* CaCd2Zn5O8 (P3m1): SevenNet-0 (machine-learned potential) volume of the conventional unit cell 226.7 Å³, number of atoms in the cell 16
* ScZrP2 (R-3m): DFT (PBEsol) unit cell volume (hexagonal axes) 215.2 Å³, number of formula units Z 3
* NbNiSi (Pnma): r2SCAN meta-GGA cell volume V (Z = 4) 160.5 Å³
* Sc5In2O2 (Imma): r2SCAN meta-GGA cell volume V 688.0 Å³, number of formula units Z 4, volume per atom 19.11 Å³
* LaPuH2I4 (P-6m2): r2SCAN+rVV10 unit cell volume (8 atoms) 230.6 Å³, volume per atom 28.82 Å³
* Mg2MnFe2H10 (P1): r2SCAN meta-GGA unit cell volume 319.1 Å³, number of atoms in the cell 45, volume per atom 7.090 Å³
* LiSr3Al (Cmcm): r2SCAN+rVV10 volume of the conventional unit cell 744.2 Å³, number of formula units Z 4, volume per atom 37.21 Å³
* half-Heusler TiPtSn (F-43m): TM volume of the unit cell 234.0 Å³, number of formula units Z 4
* AgAlSeSO8 (Cm): r2SCAN meta-GGA unit cell volume 298.9 Å³, number of atoms in the cell 24
* Cd3Mg2Se5 (Imm2): HSE06 hybrid DFT unit cell volume 557.4 Å³, number of formula units Z 2, volume per atom 27.87 Å³
* LuCr3Se6 (C2/m): r2SCAN+rVV10 cell volume V 440.0 Å³, number of atoms in the cell 20, volume per atom 22.00 Å³
* ZrPdSn (P63mc): MACE-MPA-0 (machine-learned potential) cell volume (6 atoms) 122.5 Å³
* LiSeS7 (Cm): DFT-LDA volume of the unit cell (18 atoms) 346.6 Å³, volume per atom 19.26 Å³
* Pb4Zn2Se4TeS (Amm2): DFT (PBEsol) unit-cell volume 629.1 Å³, number of formula units Z 2, volume per atom 26.21 Å³
* Rb2UCl5 (Pnma): r2SCAN+U cell volume 980.5 Å³, number of atoms in the cell 32, volume per atom 30.64 Å³
* LaZrNi2Ge2 (P-3m1): HSE06 hybrid DFT conventional cell volume (Z = 1) 109.8 Å³
* NaAlPb2O6 (R3): r2SCAN meta-GGA cell volume (hexagonal axes) 365.7 Å³, number of formula units Z 3
* NbIr (Cmcm): MACE-MPA-0 (machine-learned potential) cell volume (Z = 4) 132.1 Å³
* FeAu (R-3m): EAM (force field) volume of the conventional unit cell (hexagonal axes) 84.93 Å³, number of formula units Z 3, volume per atom 14.15 Å³
* Hf2Al2C3Bi (R-3m): r2SCAN meta-GGA cell volume (hexagonal axes, Z = 6) 727.2 Å³
* BeZn4Se4Te (Imm2): DFT (PBEsol) unit cell volume (Z = 2) 444.8 Å³
* GaB3N3P (P3m1): r2SCAN+rVV10 volume of the unit cell (Z = 1) 69.47 Å³, volume per atom 8.683 Å³
* SrCaSeTe (R3m): PET-OMat-S+D3(BJ) (machine-learned potential) unit-cell volume (hexagonal axes) 366.8 Å³, number of atoms in the cell 12
* Cs2Li4Br3Cl3 (I222): LAK volume of the conventional unit cell 659.2 Å³, number of atoms in the cell 24
* Ru3Rh (P21/m): r2SCAN meta-GGA unit-cell volume 108.3 Å³, number of atoms in the cell 8
* ZrTiSiGe (Pm): DFT (PBEsol) cell volume (16 atoms) 263.5 Å³
* LiIrSe2 (P-3m1): r2SCAN meta-GGA volume of the conventional unit cell 72.43 Å³, number of atoms in the cell 4
* ordered Mg0.5Zn0.5Zr (P4mm): r2SCAN+SOC conventional cell volume (4 atoms) 81.92 Å³
* Ni2Al (I4/mcm): DFT (PBEsol) unit cell volume (12 atoms) 142.6 Å³, volume per atom 11.88 Å³
* C1b MnPtSn: DFT (PBEsol) unit cell volume (Z = 4) 229.0 Å³
* lithium tetrabromopalladate (P4/mmm): RPBE unit cell volume 200.2 Å³, number of atoms in the cell 7
* Mn2Co3GaS8 (R-3m): r2SCAN meta-GGA (remark: not the ground state) unit cell volume (hexagonal axes, 42 atoms) 707.6 Å³, volume per atom 16.85 Å³